Calculated properties

According to r2SCAN+D3(BJ), BiSbTe₃ (R3m) has a volume of the conventional unit cell (hexagonal axes, 15 atoms) of 507.2 Å³.
According to DFT (PBEsol), NbZr₂GeO₈ (P4̄m2) has a volume of the conventional unit cell (12 atoms) of 129.4 Å³.
At the DFT (r2SCAN) level, Mg₃ZnC₄N₈ (C2) shows a volume of the conventional unit cell of 433.8 Å³ and a number of atoms in the cell of 32.
At the DFT (r2SCAN) level, YNi6Ge4 (R-3m) shows a volume of the conventional unit cell (hexagonal axes) of 437.6 Å³ and a number of atoms in the cell of 33.
At the hybrid DFT (HSE06) level, Ni₂Cl₅F₃ (Cm) (remark: not the ground state; doubtful) shows a volume of the conventional unit cell of 476.9 Å³ and a number of formula units Z of 2.
At the hybrid DFT (HSE06) level, Ta6MoRh (Cmmm) shows a volume of the conventional unit cell (16 atoms) of 271.2 Å³.
According to GFN1-xTB (tight binding), Ga₃PAs₂ (I4̄m2) has a volume of the conventional unit cell (Z = 2) of 281.5 Å³.
At the DFT (r2SCAN) level, Sc₃Au₂Zn₄ (C2/m) shows a volume of the conventional unit cell of 316.3 Å³ and a number of atoms in the cell of 18.
According to DFT (PBEsol), GaAs has a volume of the conventional unit cell (Z = 4) of 181.4 Å³.
At the DFT (PBEsol) level, B2 MgSc (Pm-3m) shows a volume of the conventional unit cell of 45.26 Å³ and a number of formula units Z of 1.
At the DFT-LDA level, PbZnSSe (Pmm2) shows a volume of the conventional unit cell of 106.4 Å³ and a number of atoms in the cell of 4.
At the SG4 level, Ti4Ir (I4/m) shows a volume of the conventional unit cell of 155.5 Å³ and a number of formula units Z of 2.
At the hybrid DFT (HSE06) level, LaNiO3 (R-3) shows a volume of the conventional unit cell (hexagonal axes) of 338.1 Å³ and a number of atoms in the cell of 30.
At the PET-OMat-S (machine-learned potential) level, NbWCN (Pmm2) shows a volume of the conventional unit cell (Z = 1) of 43.67 Å³ and a volume per atom of 10.92 Å³.
According to r2SCAN+rVV10, MnNi₂S₆ (C2/m) has a volume of the conventional unit cell of 316.8 Å³, a number of formula units Z of 2 and a volume per atom of 17.60 Å³.
According to DFT (r2SCAN), ZrCd₆ (Fm3̄m) has a volume of the conventional unit cell (Z = 4) of 670.5 Å³.
At the DFT (r2SCAN) level, CuIn3Si2 (P1) shows a volume of the conventional unit cell of 1578 Å³, a number of atoms in the cell of 72 and a volume per atom of 21.92 Å³.
According to DFT (r2SCAN), Ac₂AuIrO₈ (P1̄) has a volume of the conventional unit cell of 171.8 Å³ and a number of atoms in the cell of 12.
According to DFT (PBEsol), La₂B₄O₈BrCl (P1) has a volume of the conventional unit cell of 216.7 Å³ and a number of formula units Z of 1.
According to hybrid DFT (HSE06), HfSnS₂ (R3̄m) has a volume of the conventional unit cell (hexagonal axes) of 284.1 Å³, a number of atoms in the cell of 12 and a volume per atom of 23.68 Å³.
At the r2SCAN+D4 level, Pt₅Te₆ (R3̄m) shows a volume of the conventional unit cell (hexagonal axes, Z = 3) of 778.1 Å³.
According to DFT (PBEsol), Heusler LuNi2Sn (Fm-3m) has a volume of the conventional unit cell of 251.5 Å³ and a number of atoms in the cell of 16.
At the DFT (r2SCAN) level, Sc₄Rh₃Sn (Amm2) shows a volume of the conventional unit cell of 296.0 Å³ and a number of atoms in the cell of 16.
According to hybrid DFT (HSE06), TaAu₄ (I4/m) has a volume of the conventional unit cell of 172.5 Å³ and a number of atoms in the cell of 10.
According to DFT (r2SCAN), Ni₃Al₂O₈ (C2/m) has a volume of the conventional unit cell of 237.6 Å³ and a number of atoms in the cell of 26.
At the DFT (r2SCAN) level, ZrTiN₂ (P4/mmm) shows a volume of the conventional unit cell (4 atoms) of 43.68 Å³.
At the DFT-LDA level, Mg₂IrSi (P6₃/mmc) shows a volume of the conventional unit cell of 128.3 Å³ and a number of formula units Z of 2.
According to DFT (r2SCAN), Li2CeBiS4 (P2/m) has a volume of the conventional unit cell (8 atoms) of 176.5 Å³.
At the HSE06+D3(BJ) level, ZrP₂O₆F₂ (P3̄m1) shows a volume of the conventional unit cell (11 atoms) of 147.9 Å³.
According to r2SCAN+rVV10, Ni5BiIn9 (P31m) has a volume of the conventional unit cell (15 atoms) of 293.9 Å³.
According to SevenNet-l3i5 (machine-learned potential), Ni3Ga (Pm-3m) has a volume of the conventional unit cell of 45.73 Å³ and a number of atoms in the cell of 4.
At the MACE-MPA-0 (machine-learned potential) level, Ba₃SrTa₂O₉ (P3̄m1) shows a volume of the conventional unit cell of 241.6 Å³, a number of formula units Z of 1 and a volume per atom of 16.10 Å³.